Cs2AsOF5 (I4mm) was studied in r2SCAN, where its CBM effective mass equals 0.85 m₀.